Simulation summary

Q: What does r2SCAN give for Sr2Mg2Ag15 (R-3m)?
A: The states at the Fermi level is 0.36 per eV per atom.